Calculated properties

Task: estimate the r2SCAN meta-GGA result for Sr4PbTe5 (I4/mmm, no. 139).
Answer: hole mass (harmonic mean over directions) 0.242 m_e

Q: What does r2SCAN meta-GGA give for LaSnSbS6 (P312)?
A: The hole mass (harmonic mean over directions) is 1.463 m_e.

Q: What does BEEF-vdW give for KLuTe2 (P63/mmc, no. 194)?
A: The hole mass (harmonic mean over directions) is 0.387 m_e.

Q: What does PBEsol+D3 give for Mg2Hg2S3Se (P3m1, no. 156)?
A: The hole mass (harmonic mean over directions) is 0.263 m_e.

Task: estimate the DFT (PBEsol) result for CdPb2ZnO4 (Imm2, no. 44) (external pressure of 7.5 GPa).
Answer: hole mass (harmonic mean over directions) 0.478 m_e

Q: What does r2SCAN meta-GGA give for GeSi7C8 (P-4m2, no. 115)?
A: The hole mass (harmonic mean over directions) is 0.499 m_e.

Task: estimate the r2SCAN meta-GGA result for InGaAl3P5 (R3m, no. 160) (+2.4% isotropic strain within the (0001) plane).
Answer: hole mass (harmonic mean over directions) 0.346 m_e, energy relative to the unstrained cell 13.77 meV/atom and mean in-plane stress, positive in tension 4.167 GPa

Q: What does DFT (PBEsol) give for Cs2SCl4Br2 (I4/mmm, no. 139)?
A: The hole mass (harmonic mean over directions) is 2.071 m_e, the shear modulus (Hill average) is 6.63 GPa, the Young's modulus (Hill average) is 16.70 GPa, the elastic constant C11 is 22.70 GPa, the elastic constant C12 is 5.77 GPa and the elastic constant C13 is 8.06 GPa.

Q: What does MS0 give for Ca3Zn3BiSb2H3 (R3, no. 146)?
A: The hole mass (harmonic mean over directions) is 0.125 m_e and the energy of mixing from CaZnSbH and CaZnBiH in the P3m1 structure is 0.831 meV/atom.

Q: What does r2SCAN+D4 give for C12H14N4O6Zn (P-1, no. 2) (external pressure of 0.5 GPa) (remark: doubtful)?
A: The hole mass (harmonic mean over directions) is 2.703 m_e.

Task: estimate the LAK result for ScAl4N5 (Immm, no. 71).
Answer: hole mass (harmonic mean over directions) 0.509 m_e

Task: estimate the r2SCAN meta-GGA result for CsMgIrCl6 (P312, no. 149) (remark: doubtful).
Answer: hole mass (harmonic mean over directions) 3.687 m_e

Task: estimate the r2SCAN+D3(BJ) result for In5GaSe3S3 (P3m1, no. 156).
Answer: hole mass (harmonic mean over directions) 0.306 m_e

Task: estimate the r2SCAN meta-GGA result for In3Ga2P4As (I-4m2) (at 3 GPa).
Answer: hole mass (harmonic mean over directions) 0.189 m_e

Q: What does sX-LDA give for C14H12N2O4 (P-1, no. 2) (external pressure of 6 GPa) (remark: doubtful)?
A: The hole mass (harmonic mean over directions) is 1.630 m_e.

Task: estimate the r2SCAN meta-GGA result for SrSi4O9 (C2, no. 5) (remark: doubtful).
Answer: hole mass (harmonic mean over directions) 2.225 m_e

Task: estimate the r2SCAN meta-GGA result for Ca2V2O7 (C2/m, no. 12) (remark: doubtful).
Answer: hole mass (harmonic mean over directions) 3.733 m_e

Q: What does DFT (PBEsol) give for Cs2Rb2Li2BiSb (Pm, no. 6) (remark: doubtful)?
A: The hole mass (harmonic mean over directions) is 1.738 m_e.

Q: What does MS0 give for HgMg3Te3Se (R3m, no. 160)?
A: The hole mass (harmonic mean over directions) is 0.337 m_e and the energy of mixing from HgMg3Se4 and HgMg3Te4 in the P-43m structure is 8.936 meV/atom.

Task: estimate the r2SCAN meta-GGA result for SrPb4Se4S (Immm, no. 71) (-2% isotropic strain within the (100) plane) (remark: doubtful).
Answer: hole mass (harmonic mean over directions) 0.226 m_e

Task: estimate the r2SCAN+D3(BJ) result for CsKScBiS4 (P2/m, no. 10).
Answer: hole mass (harmonic mean over directions) 0.821 m_e

Task: estimate the r2SCAN meta-GGA result for CsCl3 (R-3m, no. 166) (remark: doubtful).
Answer: hole mass (harmonic mean over directions) 2.204 m_e

Task: estimate the r2SCAN meta-GGA result for KBaSb (P-62m, no. 189).
Answer: hole mass (harmonic mean over directions) 0.345 m_e, shear modulus (Hill average) 13.60 GPa, Young's modulus (Hill average) 34.26 GPa, elastic constant C11 40.00 GPa and elastic constant C12 16.08 GPa

Q: What does DFT (PBEsol) give for LaYO3 (R-3, no. 148)?
A: The hole mass (harmonic mean over directions) is 1.462 m_e.